[HSE06] ordered Ga0.2Al0.8As (space group I-4m2, #119), +1% uniaxial strain along [110]: mean transverse strain = -0.294 %
[r2SCAN+D3(BJ)] Bi8Se3 (space group C2/m, #12), chlorine-for-selenium substitution (Cl(Se)) (6-fold site), 1 in 9: lattice constant a = 7.558 Å, lattice constant b = 4.437 Å, lattice constant c = 21.48 Å, mean distance from the doped site to its 6 nearest neighbours = 3.183 Å, change in volume per atom = 0.746 %